Simulation summary

Q: What does DD-RSH-CAM with spin-orbit coupling give for InGaAl₂Sb₄ in P4̄2m?
A: The calculated band gap E_g is 0.81 eV.

Task: estimate the PET-OMat-S (machine-learned potential) result for MoAl₂Cu₃ in C2.
Answer: formation energy per atom 0.04 eV per atom

Task: estimate the SevenNet-l3i5 (machine-learned potential) result for VWTi₂Si₄ in Pmm2.
Answer: lowest zone-center optical phonon frequency (negative if imaginary) 82.20 cm^-1

Q: What does r2SCAN+rVV10 give for SrHfSb₂ in R3̄m?
A: The ε_1 at 633 nm is -0.07 and the ε_2 at 633 nm is 10.

Q: What does hybrid DFT (HSE06) give for Gd₁₂Al₁₂O₃₅ in Pm?
A: The calculated band gap E_g is 3.29 eV.

Q: What does DFT (r2SCAN) give for Sc₂Cu₂Si₃ in Cmcm?
A: The formation energy per atom is -0.63 eV per atom.

Q: What does DFT (r2SCAN) give for Zr2TaRu5B2 in P4/mbm?
A: The ε″ (interband, 3 eV) is 28 and the ε″ (interband, 5 eV) is 16.

Q: What does DD-RSH-CAM give for the H interstitial (Hᵢ) in SrSnF₆ in Fm3̄m?
A: The (-1/+1) charge transition level above the VBM is 10.03 eV and the (-1/+1) charge transition level below the CBM is 3.60 eV.

Task: estimate the DFT (r2SCAN) result for high-pressure orthorhombic FeP₄ (calculated at 300 K).
Answer: phonon frequency below which 50% of the heat is carried 144 cm^-1 and phonon frequency below which 90% of the heat is carried 254 cm^-1

Task: estimate the r2SCAN+SOC result for NaGeVSe3 in P21/m.
Answer: spin-only magnetisation 0.17 T

Task: estimate the DFT (r2SCAN) result for Y₂Co₇ in R3̄m.
Answer: net spin moment 1.14 Bohr magnetons per atom
In experiments on Y2Co7 (phase not stated), the saturation moment per atom is 0.822 μB.

Q: What does DFT (r2SCAN) give for NaLiTa₂Se₄ in P3̄m1?
A: The calculated band gap E_g is 0.72 eV.

Task: estimate the DFT (r2SCAN) result for F replacing O (FO) in θ-Al₂O₃.
Answer: metastable (0/+1) charge transition level above the VBM 5.46 eV and metastable (-1/0) charge transition level above the VBM 5.13 eV

Q: What does r2SCAN shifted to the HSE06 gap give for Cs(HF)(H2PO4) in Pbca?
A: The n_∞ is 1.49, the high-frequency dielectric constant is 2.22, the real part of the complex refractive index at 589 nm is 1.50, the double refraction at long wavelengths is 0.013, the birefringence Δn at 589 nm is 0.013 and the ν_d is 86.

Task: estimate the r2SCAN+D3(BJ) result for TeAsBr in P6₃mc (in the TeAsCl lattice).
Answer: lowest zone-center optical phonon frequency (negative if imaginary) 31.88 cm^-1

Task: estimate the DFT (r2SCAN) result for amorphous Cu58Mo42 (remark: a learned potential made the glass; the alloy has partly unmixed; some cells are partly ordered).
Answer: density 9.41 g/cm3

Q: What does PET-MAD-S 1.6+D3(BJ) (machine-learned potential) give for Zn6Te5S in Cm (+1% biaxial strain in the (001) plane)?
A: The lowest zone-center optical phonon frequency (negative if imaginary) is 40.47 cm^-1.

Q: What does DFT (r2SCAN) give for Co7NiSi16 in Fm-3m?
A: The average linear CTE at 1000 K is 9.7 ppm/K and the average linear CTE at 1300 K is 9.8 ppm/K.

Task: estimate the DFT (r2SCAN) result for NiInNbSe₃ in P2₁/m.
Answer: α_s (opaque sample) 60 %, T_lum (film thickness 10 nm) 29 %, spectral extent of optical hyperbolicity 0.00 eV and absorptive part ε_2 of the interband dielectric function averaged from 800 to 2500 nm 8.7

Q: What does hybrid DFT (HSE06) give for SrRu₂Ga₅ in Immm?
A: The N(E) within ~0.2 eV of E_F is 0.410 states/eV per atom.

Task: estimate the SCAN+rVV10 result for ordered SnSe₁.₅Te₀.₅ in P6̄m2 (in the Ti₂Se₃Te lattice).
Answer: N(E) within ~0.4 eV of E_F 0.437 states/eV per atom

Q: What does r2SCAN+rVV10 give for P63/mmc V2AlC(0001) on I-42d MgGeAs2(001) (remark: this method failed a lab check: work of separation)?
A: The work of separation is 3.23 J/m2.

Task: estimate the DFT (r2SCAN) result for Rb2MoO3(SeO3) in Pnma (at 300 K).
Answer: single-grain lattice thermal conductivity κ_l (b axis, 100 nm grain) 0.60 W m-1 K-1 and c-axis lattice thermal conductivity of a single 100 nm grain 0.47 W m-1 K-1

Task: estimate the r2SCAN+U result for Ca₂Fe₃Sb(PO₄)₆ in R3.
Answer: P 3p electron count per atom (filled states) 1.0, occupied P 3p band center relative to the valence band maximum -5.25 eV, O 2p electron count per atom (filled states) 5.1 and occupied O 2p band center relative to the valence band maximum -3.07 eV

Task: estimate the DFT (r2SCAN) result for the (0001) surface of CsTi12Mo3C12O6 in P-62m.
Answer: surface energy per unit area 0.35 J/m2

Task: estimate the r2SCAN+rVV10 result for Mg₅BiSb₂ in Immm.
Answer: average Mg Bader charge 1.46 e, average Bi Bader charge -2.20 e and average Sb Bader charge -2.55 e

Q: What does DFT (r2SCAN) give for AgHfSi2O7 in C2 (at 300 K)?
A: The third-order force as a percentage of the second-order force for classical thermal displacements is 14, the four-phonon scattering as a percentage of all scattering of heat-carrying phonons is 18 and the percentage contribution of tunneling to thermal conductivity is 14.

Task: estimate the hybrid DFT (HSE06) result for ordered In₂Se₀.₅S₀.₅ in R3m (1/1 SL).
Answer: formation energy per atom -0.31 eV per atom

Q: What does r2SCAN shifted to the HSE06 gap+SOC give for LiBa2NpO6 in C2/m?
A: The n_∞ is 2.04, the high-frequency dielectric constant is 4.17, the real part of the complex refractive index at 589 nm is 2.11, the double refraction at long wavelengths is 0.005, the birefringence Δn at 589 nm is 0.005 and the threshold energy for direct absorption of 1 per micrometer is 2.67 eV.

Q: What does r2SCAN+rVV10 give for a SrMoO₄(112)/K₂S₃(010) stack?
A: The work of separation is 0.91 J/m2, the shortest film–substrate distance is 2.62 Å and the interface dipole barrier is 0.20 eV.

Task: estimate the r2SCAN+rVV10 result for LaGdH₂Cl₄ in P6̄m2.
Answer: ΔE_hull 32 meV per atom, cohesive energy E_c 4.41 eV per atom and density 4.28 g/cm3

Task: estimate the vdW-DF-C09 result for a neutral N-on-Br antisite (NBr) in Li₅NBr₂ in Immm (40-atom supercell, elemental reference states) (remark: doubtful: it includes the strain energy of another functional's geometry).
Answer: ΔE_f 5.70 eV